Computed values

[r²SCAN+rVV10] hexagonal Ba3Ca3As4P2 [P-62m]: P c-axis RMS displacement at 298 K = 0.104 Å, rms thermal displacement of P atoms normal to the c axis at 298 K = 0.112 Å
[DFT (r2SCAN)] monoclinic neodymium sulfate (Nd2(SO4)3) [C2/c]: shortest S–O distance = 1.45 Å, shortest Nd–O distance = 2.38 Å
[DFT (r2SCAN)] monoclinic ordered Sc3As0.5P1.5 [P21/m]: plasma energy ħω_p = 1.71 eV, √⟨v_F²⟩ = 1.95 ×10⁵ m/s, ρ·λ = 34.7 ×10⁻¹⁶ Ω m², lowest Drude plasma frequency = 1.21 eV, largest principal plasma frequency = 2.18 eV, resistivity × MFP along the best axis = 22.8 ×10⁻¹⁶ Ω m²
[PET-MAD-S 1.6+D3(BJ) (machine-learned potential)] rhombohedral ZnSnS3 [R-3]: atomic volume = 21.2 Å³/atom
[DFT (r2SCAN)] monoclinic Mg4Ag3Ga4 [C2/m]: reflectance at a wavelength of 450 nm = 75 %, reflectance at a wavelength of 550 nm = 75 %, reflectance at a wavelength of 633 nm = 75 %, reflectance at a wavelength of 650 nm = 75 %
[r²SCAN shifted to the HSE06 gap] CsBaRhH6 [F-43m]: long-wavelength index of refraction = 1.90, electronic contribution to the dielectric constant = 3.61, refractive index at a wavelength of 589 nm = 1.96, Abbe's number = 23, E_onset (direct absorption, α = 1/μm) = 4.03 eV, calculated excess of the optical onset over the energy gap = 0.00 eV
[DFT-PBEsol] cubic NbTi2 [Fd-3m], at the lattice parameters of NbV2: calculated band gap Eg = 0.00 eV; vs observed: unstrained NbTi2 (phase not stated): band gap 0 eV (a metal, no gap)
[an optimally tuned hybrid (PBE-based, with a spin-orbit correction)] triclinic TlCu3In6SiTe13 [P1]: calculated band gap indirectness (E_dir − Eg) from the optimally tuned hybrid = 0.00 eV
[DFT (r2SCAN)] Pd3In2Se2 [R-3m]: atomic volume = 19.8 Å³/atom
[DFT (r2SCAN)] tetragonal LaInSn6 [P4/mmm]: plasma energy ħω_p = 5.02 eV, √⟨v_F²⟩ = 7.98 ×10⁵ m/s, ρ·λ = 17.7 ×10⁻¹⁶ Ω m², lowest Drude plasma frequency = 4.81 eV, largest principal plasma frequency = 5.43 eV, resistivity × MFP along the best axis = 15.1 ×10⁻¹⁶ Ω m²
[r²SCAN+rVV10] monoclinic Ge3AsP2 [C2/m]: stiffness coefficient c11 = 42.3 GPa, stiffness coefficient c12 = 30.5 GPa, stiffness coefficient c13 = 17.3 GPa, stiffness coefficient c22 = 152 GPa, stiffness coefficient c23 = 13.1 GPa, stiffness coefficient c33 = 98.8 GPa
[r²SCAN+rVV10 with HSE06 band edges] Fm-3m PbSe(110) on Pm-3m Rb3AuO(110): valence band offset ΔEv (positive if lower in the substrate) = -0.191 eV, conduction band offset ΔEc (positive if lower in the substrate) = -0.853 eV
[r²SCAN+rVV10] amorphous Zr57Hf33Nb10 oxide (remark: a learned potential made the glass): Cahill–Pohl κ_min at 300 K = 0.97 W/m-K, Cahill–Pohl κ_min(T → ∞) = 1.1 W/m-K, speed of sound (longitudinal) = 5.29 km/s, S-wave velocity = 2.74 km/s
[AM05] Ba2CaAl2As4 [C2/m]: calculated band gap Eg = 0.28 eV
[DFT (r2SCAN)] monoclinic EuAcAl3O7 [P21]: atomic volume = 14.0 Å³/atom
[hybrid DFT (HSE06)] wurtzite AlN [P63mc], Co on Al's site: FWHM at 300 K of the luminescence from electron capture by a centre of charge 0 = 0.59 eV
[PET-OMat-S (machine-learned potential)] monoclinic Mo2WRu3Ni6 [C2/m], ε_biax = -1.2% in the (001) plane: min. optical phonon freq. at Γ (imag. as negative) = 83.44 cm^-1
[r²SCAN+U] Ni3(PO4)2 [Cmce]: electron effective mass m* = 3.10 m₀
[DFT (r2SCAN)] thortveitite-type In2Ge2O7 [C2/m], Be substituting for In, 1 in 6: ΔE_sub = 1.53 eV
[DFT (r2SCAN)] orthorhombic HfCrGa2 [Pnma]: hafnium 5d density of states at the Fermi energy per eV per hafnium atom = 0.65, chromium 3d density of states at the Fermi energy per eV per chromium atom = 0.68, gallium 4s density of states at the Fermi energy per eV per gallium atom = 0.025, gallium 4p density of states at the Fermi energy per eV per gallium atom = 0.18
[DFT (r2SCAN)] (111)-oriented cubic Co2CrAl surface [Fm-3m], top layer half a layer of Al, then Co: directionally averaged tensile surface stress = 0.5 N/m
[DFT (r2SCAN)] tetragonal Y2IrPd [P4/mmm]: average volume of yttrium atoms by Bader partitioning = 14.5 Å3, average volume of iridium atoms by Bader partitioning = 28.5 Å3, average volume of palladium atoms by Bader partitioning = 24.7 Å3
[hybrid DFT (HSE06)] rutile zinc fluoride: calculated band gap Eg = 6.16 eV; vs observed: band gap 7.0 eV
[hybrid DFT (HSE06)] monoclinic LiVSi2O6 [C2/c]: maximum magnitude of the atomic-sphere moment μ(V) = 1.50 Bohr magnetons